Computed values

self-consistent phonons (a learned potential corrected by r2SCAN, on DFT's structure as the potential relaxed it when warm) gives Cs2RbH3 (P-3m1) (temperature: 300) a dynamical stabilization temperature (SCPH, r2SCAN-corrected potential) of 0.0 K and a σ^A (300 K, SCPH, r2SCAN-corrected MLIP, no zero-point motion) of 0.37.